When Sb2S2Te (I4/mmm) is calculated with r²SCAN, the unit cell volume is 256.8 Å³ and the number of formula units Z is 2.

When Ta3Sb (Pm-3n) is calculated with PBEsol, the unit cell volume (8 atoms) is 143.8 Å³ and the volume per atom is 17.98 Å³.

We ran mBEEF on CMn2 (P-3m1) and found that its volume of the unit cell is 31.36 Å³ and its number of atoms in the cell is 3.

We ran PBE on Ta4B2O13 (C2) and found that its cell volume is 558.6 Å³ and its number of atoms in the cell is 38.

We ran HSE06 on NbZrC2 (R3m) and found that its unit cell volume (hexagonal axes) is 146.5 Å³ and its number of formula units Z is 3.

We ran HSE06 on InMgAsSe (Pmm2) and found that its unit cell volume is 330.8 Å³ and its number of formula units Z is 3.

We ran SevenNet-l3i5 (machine-learned potential) on WNb (I4_1/amd) and found that its unit cell volume is 272.9 Å³ and its number of atoms in the cell is 16.

When SbTeS3 (P2_1/m) is calculated with r²SCAN+rVV10, the conventional cell volume is 251.4 Å³ and the number of atoms in the cell is 10.

We ran r²SCAN+rVV10 on TcOF5 (Pna2_1) and found that its volume of the conventional unit cell is 361.5 Å³, its number of atoms in the cell is 28 and its volume per atom is 12.91 Å³.

When CsKH2Br4 (I422) is calculated with r²SCAN, the volume of the unit cell (16 atoms) is 511.2 Å³.

We ran PET-OMat-S (machine-learned potential) on BeLiP (P4/nmm) and found that its cell volume V (Z = 2) is 77.99 Å³.

When BaMg2P2 (P-3m1) is calculated with r²SCAN0, the unit cell volume (Z = 1) is 124.8 Å³.